DFT results

Sr₂CaWO₆ [P2₁/c], Li incorporated on the Ca sublattice (Li_Ca) | hybrid DFT (HSE06) | ε(1−/1+) − E_v: 1.02 eV | E_c − ε(1−/1+): 3.61 eV
La₂Zr₂O₇ pyrochlore, O interstitial (Oᵢ) | r2SCAN with HSE06 band edges | ε(2−/0) − E_v: 1.24 eV | E_c − ε(2−/0): 4.37 eV